r2SCAN run on HfNbSn in P4/nmm finished: states at the Fermi level = 0.43 per eV per atom
r2SCAN run on Ca4Y3S8 in C2/m, #12 finished: shear modulus = 45.2 GPa, Young's modulus = 111 GPa, Poisson ratio = 0.23, density = 3.24 g/cm³, hydrostatic bulk modulus = 67.6 GPa, universal anisotropy index = 0.50
HSE06+SOC run on Cu2InAlSe2S2 in P1 finished: undoped Seebeck coefficient (best conducting, 900 K) = -576 μV/K, undoped Seebeck coefficient (second, 900 K) = -673 μV/K, undoped Seebeck coefficient (third, 900 K) = -684 μV/K
r2SCAN run on PtAlTaO6 in P42nm finished: energy above hull = 28 meV/atom, cohesive energy = 6.13 eV/atom, density = 8.77 g/cm³, formation energy with spin-orbit coupling = -2.330 eV/atom
r²SCAN+U+rVV10 and HSE06 run on MnC4H4O4·4H2O in P-1, #2 finished: static dielectric constant = 4.8
PET-OMat-S (machine-learned potential) run on RuNiSi in P4/nmm, #129, keeping the PtNiSi lattice finished: elastic constant C11 = 171.4 GPa, elastic constant C12 = 220.2 GPa, elastic constant C13 = 153.8 GPa, elastic constant C33 = 296.8 GPa, elastic constant C44 = 65.78 GPa
phonons alone in r²SCAN, at 300 K run on Sc2BSe in P6_3/mmc, #194, spin-orbit: if heavy finished: phonon-limited resistivity at 300 K in r2SCAN, with any correction for spin-orbit coupling = 59.02 μΩ cm, mean free path of electrons at 300 K in r2SCAN, with any correction for spin-orbit coupling = 4.9 nm
r2SCAN run on Ti6NbZn in P4/mmm, #123 finished: resistivity times mean free path along worst axis = 12.3 ×10⁻¹⁶ Ω m², spin polarisation of current = 32 %
HSE06+D3 run on InAlS2Se in Cmc21 finished: theoretical band gap = 2.67 eV
r2SCAN run on TiVWMn in F-43m, #216 finished: Curie temperature = 473 K, mean field temperature = 581 K, Curie Weiss temperature = 538 K
r2SCAN run on calcium titanate-type MgAl2O4 finished: elastic constant (C44) = 167 GPa, elastic constant (C55) = 87.7 GPa, elastic constant (C66) = 85.2 GPa
r2SCAN run on LaIn2Sn in P4/mmm finished: plasma frequency = 6.43 eV, rms Fermi velocity = 9.24 ×10⁵ m/s, resistivity times mean free path = 12.0 ×10⁻¹⁶ Ω m², lowest plasma frequency = 6.24 eV, highest plasma frequency = 6.77 eV, resistivity times mean free path along best axis = 11.1 ×10⁻¹⁶ Ω m²